Computed values

Calculations on CGe$_{2}$Si (R3m, #160) with rev-vdW-DF2 yield a unit cell volume (hexagonal axes) of 192.2 Å³ and a number of formula units Z of 3.
Calculations on TaNbO5 (I4mm) with SevenNet-l3i5+D3(BJ) (machine-learned potential) yield a cell volume V of 270.5 Å³, a number of formula units Z of 2 and a volume per atom of 19.32 Å³.
Calculations on Co$_{5}$Ni$_{3}$Te$_{16}$ (P2/m, #10) with r2SCAN yield a cell volume (Z = 1) of 545.0 Å³.
With r2SCAN, we obtain for HgNTi$_{2}$ (P6$_{3}$/mmc, #194) a volume of the unit cell (8 atoms) of 113.2 Å³.
With r2SCAN, we obtain for Cr$_{2}$NbO$_{8}$Ta (P2, #3) a cell volume V of 127.8 Å³, a number of formula units Z of 1 and a volume per atom of 10.65 Å³.
With PBE, we obtain for C$_{6}$Ni$_{12}$Pr (R$\bar{3}$m, #166) a unit-cell volume (hexagonal axes, 57 atoms) of 567.1 Å³.
Calculations on Cu$_{3}$Sc (P6$_{3}$/mmc, #194) with HSE06 yield a conventional cell volume of 117.8 Å³ and a number of atoms in the cell of 8.
With r2SCAN, we obtain for CdMn$_{3}$Te$_{4}$ (P$\bar{4}$3m, #215) (remark: not the ground state) a unit cell volume (8 atoms) of 263.7 Å³ and a volume per atom of 32.97 Å³.
With r2SCAN, we obtain for Cu$_{2}$La$_{4}$Pd$_{5}$ (P2/m, #10) a unit cell volume of 244.0 Å³, a number of formula units Z of 1 and a volume per atom of 22.18 Å³.
With LDA, we obtain for Al$_{4}$IrTi (Cmmm, #65) a unit cell volume (12 atoms) of 213.8 Å³ and a volume per atom of 17.82 Å³.
With r2SCAN, we obtain for YbNi2As2 (I4/mmm) a unit-cell volume (10 atoms) of 158.9 Å³.
With SevenNet-l3i5 (machine-learned potential), we obtain for YSc4GaN6 (P2/m) a unit cell volume of 142.1 Å³ and a number of formula units Z of 1.
Calculations on Mo$_{4}$Ti (R$\bar{3}$m, #166) with EAM (force field) yield a volume of the unit cell (hexagonal axes, Z = 3) of 239.7 Å³ and a volume per atom of 15.98 Å³.
With PBEsol, we obtain for AlMg$_{2}$Ru (Cmcm, #63) a unit cell volume of 277.8 Å³ and a number of formula units Z of 4.
Calculations on LiNiAs (Pnma) with r2SCAN yield a unit cell volume of 166.1 Å³ and a number of formula units Z of 4.
Calculations on Cd$_{2}$CoO$_{4}$ (Fd$\bar{3}$m, #227) with r2SCAN+U yield a unit cell volume of 708.4 Å³ and a number of formula units Z of 8.